[r2SCAN] Ho3Pt2Al7 (R-3m) (remark: 4f moments left out): total magnetization per formula unit = 0.00 μB
[LAK] B19 TiPd (Pmma, #51) (remark: in its own antiferromagnetic order): total magnetization per formula unit = 0.00 μB